monoclinic AsCs3Nb2Se11 (No. 9) / HSEsol / computed E_gap: 1.94 eV